First-principles data

Task: estimate the r2SCAN+U result for CuV2O6 [P-1, triclinic].
Answer: minimum optical phonon frequency at q = 0 106 cm^-1